Ra4Cu2O4IBr [P2/m] by r²SCAN+rVV10 -> E above hull 6 meV/atom, cohesion energy 4.54 eV atom⁻¹, ρ_calc 6.27 g cm⁻³, heat of formation with spin-orbit effects included -2.097 eV atom⁻¹
Cs(NH3)2Cl [C2/c] by r²SCAN+rVV10 -> electron effective mass along [010] 0.47 m₀, effective electron mass at 12° to the [101] direction 0.50 m₀, effective electron mass at 8° to the [10−1] direction 0.52 m₀
m-hafnium oxide, nearest-neighbor Ba(Hf)–Ca(Hf) pair by HSE (remark: the host may rearrange around Ba_Hf–Ca_Hf(+1); a lower state of Ba_Hf–Ca_Hf(+1) may be missing; the host may rearrange around Ba_Hf(+1); a lower state of Ba_Hf(+1) may be missing; the host may rearrange around Ca_Hf(0)) -> association energy for Ba(Hf)^+1 + Ca(Hf)^0 -> (Ba(Hf)–Ca(Hf))^+1 (positive = bound) 1.82 eV
BaBi2 [C2/m] by LDA (remark: doubtful: it includes the strain energy of another functional's geometry) -> ΔE relative to P21/m 66.54 meV/atom
SrCuAs [P63/mmc], Va(As) by HSE (remark: further charges may be stable) -> (+1/0) CTL above the VBM 0.51 eV, donor ionization energy (+1/0) 0.03 eV
Ag2BeSiTe4 [I-4] by r²SCAN+rVV10 -> hole eff. mass (ab plane) 0.54 m₀, effective mass of holes in the c direction 0.31 m₀
Ba3Al2S6 [C2/c], n-type carriers by HSE06 + spin-orbit coupling -> peak relaxation-time-normalized power factor at 300 K 7.7 ×10¹⁰ W/(m K² s), peak relaxation-time-normalized power factor at 600 K 14 ×10¹⁰ W/(m K² s), peak relaxation-time-normalized power factor at 900 K 18 ×10¹⁰ W/(m K² s)
Rh2CuAl8 [C2/m], Ge(Al) (13-fold site), 1 in 24 by GGA-PBEsol -> D(E) averaged from about 0.4 eV below to about 0.4 eV above E_F 0.277 states/eV per atom
Ba2Bi2O7 [Imma], N(O), site 4e at 0 0.25 0.85, in equilibrium with the phases into which the crystal would decompose by r²SCAN with HSE06 band edges (remark: further charges may be stable) -> formation energy in the +2 charge state with the Fermi level at the valence band maximum 1.89 eV
KAcCu2H6 [C2/c] by r²SCAN -> electron effective mass at 8° from the c axis 0.46 m₀, electron effective mass at 8° from the normal to the bc plane 0.59 m₀, electron effective mass along [010] 0.94 m₀
Ag2PSe3 [P212121] by r²SCAN -> density of states effective mass for electrons 1.3 m₀, effective density of states in the conduction band at 300 K 3.9e+19 cm⁻³, energy separation to the next conduction band 0.00 eV, effective mass of a hole (m*_h) 1.8 m₀, DOS effective mass m*_DOS (holes) 4.6 m₀, effective density of states in the valence band at 300 K 2.5e+20 cm⁻³
RbNa2NpI6 [R3] by r²SCAN+rVV10 shifted to the HSE06 gap -> refractive index at 589 nm (E ⊥ c) 1.84, n_c(589 nm) 1.86
La6RhO12 [R-3] by r²SCAN -> Curie temperature T_C 4.4 K, T_ord (mean field) 6.7 K, Θ_CW 6.7 K, magnon bandwidth 2.7 meV, D_sw 6.6 meV Å², exchange stiffness constant 0.03 pJ/m
LaOsGe3 [I4mm] by r²SCAN -> electron-phonon resistivity at 300 K 33.0 uOhm cm
Ge3Sn6C [R3m], at 6 GPa by r²SCAN -> lowest zone-centre optic mode frequency (negative when imaginary) 14.16 cm⁻¹
CuP2 [P21/c] by r²SCAN -> bulk modulus 99 GPa